Calculated properties

In6 Y1 Zr1 (P4/mmm) was studied in r2SCAN, where its formation energy per atom equals -0.4 eV atom⁻¹.